| formula | symmetry | system | method | remark | result | measured |
|---|---|---|---|---|---|---|
| Ca3Pt2Zn2As4 | P-3m1 | - | r2SCAN | - | states at Fermi level with spin-orbit coupling 0.31 per eV per atom | - |
| Hf5RuRh4 | P4/mmm | - | r2SCAN | - | unscreened plasma energy of free electrons 5.65 eV; least unscreened plasma energy over polarisations 5.28 eV; lowest plasmon 12.29 eV; plasmonic quality −ε1/ε2 at 633 nm 0.27; sunlight absorbed by an opaque piece 41 %; daylight through a 10 nm film 46 % | - |
| Pd2B | Pnnm | (100) surface, ending in half a plane of B over 2 Pd | r2SCAN | - | outer atoms move out from slab middle (B) -0.56 Å | - |
| RbMnHfF7 | Cmcm | - | r²SCAN+U shifted to the HSE06 gap | - | onset of direct absorption at 1 per μm 6.88 eV; calculated onset above band gap 0.52 eV; onset of direct absorption at 10 per μm 7.93 eV; direct absorption at 589 nm 0.00 per μm; efficiency of an ideal solar cell 0.5 μm thick by direct absorption 0.0 % | - |
| Nd3Au3Bi4 | I-43d | (110)-oriented surface, terminated by half a layer of Bi, with NdAu beneath, from the bulk band edges | HSE06 | 4f levels left out | surface electron affinity 3.9 eV | - |
| high-temperature clinoenstatite (MgSiO3) | C2/c | interstitial Si | r²SCAN with HSE06 band edges | further charges may be stable | transition level above valence band (+4/+3) 2.33 eV; transition level below conduction band (+4/+3) 4.25 eV; transition level above valence band (+3/+2) 2.40 eV; transition level below conduction band (+3/+2) 4.18 eV; transition level above valence band (+2/0) 4.34 eV; transition level below conduction band (+2/0) 2.24 eV | - |
| beta-RbCuC2 | - | - | LDA | - | calculated smallest direct gap 1.736 eV | - |
| RbNa2SbS4 | I-42m | - | r²SCAN+rVV10 | - | quadrupole coupling size (Na) 3.74 MHz; highest NQR line (Na) 1.87 MHz; field gradient Vzz (Sb) 0.90 ×10²¹ V/m²; field gradient's asymmetry (Sb) 0.00; quadrupole coupling size (Sb) 11.9 MHz; highest NQR line (Sb) 3.56 MHz | - |
| FeCo2Ge2 | Pmma | (100)-oriented surface, FeCo-terminated, with CoGe2 beneath | r2SCAN | - | work function 3.8 eV | - |
| cubic BaMoO3 | - | double counting: following, bands: pbesol, kelvin: 600 | PBEsol+DMFT at 600 K, paramagnetic | - | paramagnet's gap by DMFT 0.0 eV; mass enhancement by DMFT 1.68; electronic heat capacity coefficient γ by DMFT, per formula unit 9.0 mJ/(mol K²); paramagnet's largest lasting local moment along one axis by DMFT 0.65 μB; largest instantaneous local moment along one axis by DMFT 1.82 μB | - |
| LaAuCdSb2 | P3m1 | - | PBEsol | - | formation energy -0.6 eV per atom | - |
| Na4AuTl | Fmmm | - | r2SCAN | - | resistivity times mean free path along worst axis 37.7 ×10⁻¹⁶ Ω m² | - |
| manganese(III) oxide | R-3 | - | r²SCAN+U shifted to the HSE06 gap | - | refractive index at long wavelengths 2.60; electronic permittivity 6.75; refractive index at 589 nm 3.01; birefringence at long wavelengths 0.026; birefringence at 589 nm 0.013; onset of direct absorption at 1 per μm 2.34 eV | Mn2O3 (phase not stated): refractive index = 2.35 |
| ordered In0.625Ga0.375As | R3 | Al_{Ga}, 1/6 substitution | HSE06 | doubtful: it includes the strain energy of another functional's geometry | substitution energy -0.3 eV | - |
| Na2LiVCl6 | R3 | - | r²SCAN + spin-orbit coupling | - | spin magnetisation 0.11 T | - |
| magnesium telluride | R3m | T = 300 K | r²SCAN+rVV10 | - | lattice thermal conductivity 12 W/(m K); isotopically pure lattice thermal conductivity 12 W/(m K); lattice thermal conductivity in 100 nm grains 5.2 W/(m K); lattice thermal diffusivity 9.9 mm²/s; isochoric heat capacity 1.16 MJ/(m³ K); heat capacity weighted anharmonic linewidth percent of frequency 0.89 | - |
| Cs6SrCl8 | R-3 | - | r²SCAN+rVV10 shifted to the HSE06 gap | - | refractive index at long wavelengths 1.61; electronic permittivity 2.59; refractive index at 589 nm 1.63; birefringence at long wavelengths 0.002; birefringence at 589 nm 0.003; Abbe number 48 | - |
| Ba6NiZn | P-31c | - | BEEF-vdW | - | volume 52 Å³ per atom | - |
| BaBePH | P3m1 | - | r2SCAN | - | static dielectric constant 14 | - |
| Ca2RhPt3Sb4 | P-4m2 | - | r2SCAN | - | permittivity at 633 nm (ε1) -3.8; permittivity at 633 nm (ε2) 10 | - |
| Sr2LaMoO6 | C2/m | - | r²SCAN+U | - | mean Bader basin volume (Sr) 17.4 Å³; mean Bader basin volume (La) 18.1 Å³; mean Bader basin volume (Mo) 9.3 Å³; mean Bader basin volume (O) 14.7 Å³ | - |
| Sr2Fe3O3Se2 | Pbam | (110)-oriented surface, Fe-terminated, with O beneath, from the bulk band edges | HSE06 | - | surface electron affinity 2.2 eV | - |
| SrAgAl3 | I4mm | - | r2SCAN | - | nearest neighbours (Ag–Al) 2.65 Å; nearest neighbours (Sr–Al) 3.33 Å | - |
| BaCe2FeS5 | I4/mcm | - | r2SCAN | - | field gradient Vzz (Ba) -3.47 ×10²¹ V/m²; field gradient's asymmetry (Ba) 0.05; quadrupole coupling size (Ba) 19.8 MHz; highest NQR line (Ba) 9.92 MHz; field gradient Vzz (Fe) 11.1 ×10²¹ V/m²; field gradient's asymmetry (Fe) 0.28 | - |
| LuFe | Cmcm | - | r2SCAN | - | shear modulus 34 GPa; Young's modulus 87 GPa | - |
| YSc3Zn8 | P3m1 | - | r2SCAN | - | bulk modulus 87 GPa | - |
| CrTiO4 | P2/c | - | r²SCAN+U | - | net magnetic moment 0.3 μB per atom | - |
| HfTi5C3 | C2/m | - | r2SCAN | - | elastic constant (C11) 351 GPa; elastic constant (C12) 92.0 GPa; elastic constant (C13) 139 GPa; elastic constant (C22) 364 GPa; elastic constant (C23) 94.5 GPa; elastic constant (C33) 344 GPa | - |
| InAm2NbO7 | Imma | - | r2SCAN | - | formation energy -2.9 eV per atom | - |
| TeSe3O | P1 | T = 300 K | r²SCAN+rVV10 | - | frequency below which heat is carried in 100 nm grains (50%) 26 cm-1; frequency below which heat is carried in 100 nm grains (90%) 95 cm-1 | - |
| ordered ZnTe0.5Se0.5 | Cm | - | r2SCAN | - | hole mass (harmonic mean over directions) 0.389 m_e; shear modulus (Hill average) 6.79 GPa; Young's modulus (Hill average) 18.61 GPa; highest zone-centre vibration of the computed cell 233.2 cm⁻¹; energy of mixing from ZnSe and ZnTe in the I4/m structure 21.46 meV/atom; Poisson's ratio (Hill average) 0.371 | - |
| Fe2Pt2Cu3 | C2/m | - | r²SCAN + spin-orbit coupling | - | orbital moments (spins along b, Pt) 0.082 μB | - |